First-principles data

1. Sc3FeGa3Ge2 in P-62m: DFT-r2SCAN electric field gradient V_zz at Sc 1.07 ×10²¹ V/m², Sc quadrupolar asymmetry parameter η_Q 0.30, abs(C_Q) for Sc 5.67 MHz, maximum scandium nuclear quadrupole resonance (NQR) frequency 1.20 MHz, electric field gradient V_zz at Fe 0.55 ×10²¹ V/m², Fe quadrupolar asymmetry parameter η_Q 0.00
2. C6H6N2OS2 in P21: r²SCAN+rVV10 electric field gradient V_zz at O 9.57 ×10²¹ V/m², O quadrupolar asymmetry parameter η_Q 0.98, abs(C_Q) for O 5.92 MHz, maximum oxygen nuclear quadrupole resonance (NQR) frequency 1.57 MHz